amorphous ZrO2, Zr vacancy / hybrid DFT (HSE06) (remark: this method missed its lab check; a learned potential made the glass) / σ of the vertical level E − EV over sites, q = -3 → -4 0.31 eV / σ of the vertical level E − EV over sites, q = -4 → -3 0.06 eV